Simulation summary

According to r2SCAN+SOC, Ag2HgGeTe3Se (space group Cm) (remark: The undoped crystal's own electrons and holes change the coefficient by 10 μV/K or more up to 10¹⁸ per cm³ at 300 K, up to 10¹⁹ at 600 K and up to 10²⁰ at 900 K, and the second set's often at heavier doping and lower temperature too. Those values, of which some even have their sign reversed, hang on the gap, and on giving electrons and holes the same relaxation time. r2SCAN usually makes a gap too narrow. HSE06 gives these bands a gap of 0.38 eV) has an intrinsic electrical conductivity divided by the relaxation time at 300 K of 0.17 ×10¹⁸ per Ω m s, an intrinsic electrical conductivity divided by the relaxation time at 600 K of 1.1 ×10¹⁸ per Ω m s and an intrinsic electrical conductivity divided by the relaxation time at 900 K of 3.0 ×10¹⁸ per Ω m s.